PBEsol gives SrZrO₃ (space group R3m, rhombohedral) a volume of the conventional unit cell (hexagonal axes, Z = 3) of 212.7 Å³ and a volume per atom of 14.18 Å³.

r2SCAN gives PbSn₃O₈ (space group P2, monoclinic) a volume of the conventional unit cell (Z = 1) of 148.1 Å³.